BaCuAuP4 (space group Fdd2); r²SCAN; volume of the unit cell (56 atoms): 1239 Å³